DFT results

Crystal  Space group  Method  Result
TaV3C4  Pm-3m  r2SCAN-L  volume of the conventional unit cell 77.42 Å³; number of formula units Z 1; volume per atom 9.678 Å³
FePdPb4  I422, #97  DFT-PBEsol  volume of the conventional unit cell (Z = 2) 267.4 Å³
ordered GaTe0.375Se0.375S0.25  Cm, #8  SevenNet-0+D3(BJ) (machine-learned potential)  volume of the conventional unit cell 830.3 Å³; number of atoms in the cell 32
Y2FeRuO7  Imma, #74  r2SCAN+U  volume of the conventional unit cell 520.5 Å³; number of atoms in the cell 44; volume per atom 11.83 Å³